DFT results

Q: What does r²SCAN give for AcAu$_2$Pd$_3$ [P6/mmm]?
A: The hull distance is 0.0 meV per atom, the cohesive energy of the solid is 4.47 eV/atom, the total density of states (TDOS) at E$_F$ is 0.36 per eV per atom, the unrenormalized Sommerfeld coefficient γ$_0$ is 5.04 mJ/(mol K²), the D$_{calc}$ is 12.96 g cm⁻³ and the E$_{form}$ (SOC) is -0.696 eV/atom.

Q: What does r²SCAN give for Al$_4$CoIr$_2$ [R$\bar{3}$m]?
A: The hull distance is 53 meV per atom, the cohesive energy of the solid is 5.55 eV/atom, the total density of states (TDOS) at E$_F$ is 0.45 per eV per atom, the unrenormalized Sommerfeld coefficient γ$_0$ is 7.42 mJ/(mol K²), the D$_{calc}$ is 9.10 g cm⁻³ and the E$_{form}$ (SOC) is -0.780 eV/atom.

Task: estimate the r²SCAN result for InPd$_5$Pt$_6$ [Immm].
Answer: hull distance 15 meV per atom, cohesive energy of the solid 4.92 eV/atom, total density of states (TDOS) at E$_F$ 1.34 per eV per atom, unrenormalized Sommerfeld coefficient γ$_0$ 38.0 mJ/(mol K²), D$_{calc}$ 16.32 g cm⁻³ and E$_{form}$ (SOC) -0.171 eV/atom

Q: What does r²SCAN give for MnRhIr2 [P4/mmm]?
A: The hull distance is 21 meV per atom, the cohesive energy of the solid is 5.96 eV/atom, the total density of states (TDOS) at E$_F$ is 0.94 per eV per atom, the unrenormalized Sommerfeld coefficient γ$_0$ is 8.88 mJ/(mol K²), the D$_{calc}$ is 16.27 g cm⁻³ and the E$_{form}$ (SOC) is -0.239 eV/atom.

Task: estimate the r²SCAN result for CaLa2Pt9 [R-3m].
Answer: hull distance 55 meV per atom, cohesive energy of the solid 6.01 eV/atom, total density of states (TDOS) at E$_F$ 0.72 per eV per atom, unrenormalized Sommerfeld coefficient γ$_0$ 20.4 mJ/(mol K²), D$_{calc}$ 15.01 g cm⁻³ and E$_{form}$ (SOC) -0.895 eV/atom

Q: What does r²SCAN give for Ir$_3$La$_4$ [C2/m]?
A: The hull distance is 19 meV per atom, the cohesive energy of the solid is 6.04 eV/atom, the total density of states (TDOS) at E$_F$ is 0.62 per eV per atom, the unrenormalized Sommerfeld coefficient γ$_0$ is 10.29 mJ/(mol K²), the D$_{calc}$ is 9.36 g cm⁻³ and the E$_{form}$ (SOC) is -0.703 eV/atom.

Q: What does r²SCAN give for Au$_2$Ca$_3$Ga$_4$ [C2/m]?
A: The hull distance is 14 meV per atom, the cohesive energy of the solid is 3.42 eV/atom, the total density of states (TDOS) at E$_F$ is 0.40 per eV per atom, the unrenormalized Sommerfeld coefficient γ$_0$ is 8.46 mJ/(mol K²), the D$_{calc}$ is 6.81 g cm⁻³ and the E$_{form}$ (SOC) is -0.714 eV/atom.

Task: estimate the r²SCAN result for Sn$_3$Sr$_3$Zn$_2$ [Cmcm].
Answer: hull distance 49 meV per atom, cohesive energy of the solid 2.88 eV/atom, total density of states (TDOS) at E$_F$ 0.08 per eV per atom, unrenormalized Sommerfeld coefficient γ$_0$ 1.52 mJ/(mol K²), D$_{calc}$ 5.48 g cm⁻³ and E$_{form}$ (SOC) -0.616 eV/atom